Simulation summary

* anorthite (CaAl2Si2O8) (P-1, no. 2), Mg at the Al position, site 2i at 0.02 0.78 0.56: r2SCAN with HSE06 band edges (remark: further charges may be stable) no-phonon line energy for electron trapping by the defect in charge state 0 4.61 eV, lattice relaxation energy for electron capture by the 0 charge state 1.71 eV, average phonon energy ⟨ħω⟩ for electron trapping at a defect of charge 0 72 meV, lower limit of the Huang-Rhys parameter for electron capture at q = 0 23.9, classical barrier for nonradiative electron capture in the 0 charge state 1.23 eV, E_em (radiative e⁻ capture, initial charge 0) 2.90 eV
* HfTiAs2 (P6_3mc, no. 186): r2SCAN Hf 5d PDOS per atom integrated over occupied states 3.1, Ti 3d PDOS per atom integrated over occupied states 2.9, E_F-referenced center of mass of the occupied Ti 3d partial DOS -2.50 eV, As 4s PDOS per atom integrated over occupied states 1.5, E_F-referenced center of mass of the occupied As 4s partial DOS -11.88 eV, As 4p PDOS per atom integrated over occupied states 3.8
* Zr3Hf2TiGeSi2 (Amm2, no. 38): PET-MAD-S 1.6 (machine-learned potential) volume 19.0 Å^3/atom
* C4H6HgN8S2 (P21/c): r2SCAN+rVV10 energy separation between the two highest valence bands 0.10 eV
* YAgGa (C2/m, no. 12): r2SCAN intraband plasma frequency 3.98 eV, r.m.s. Fermi speed 5.46 ×10⁵ m/s, electrical resistivity times electron MFP 18.7 ×10⁻¹⁶ Ω m², plasma frequency along the direction where it is lowest 3.27 eV, maximum plasma frequency 4.40 eV, resistivity × MFP along the best axis 16.1 ×10⁻¹⁶ Ω m²
* Ba2MgIn3Ge4 (P-4m2, no. 115): r2SCAN Im ε_inter at ħω = 3 eV 19, Im ε_inter at ħω = 5 eV 5.4
* Sc3In3YN7 (R3m): r2SCAN+rVV10 computed minimum direct band gap 2.249 eV
* cubic perovskite KCoF3, at 300 K: r2SCAN+U median mean free path of heat-carrying phonons 2.6 nm, median phonon group velocity (heat-carrying modes) 2.9 km/s, median τ of heat-carrying phonons 0.93 ps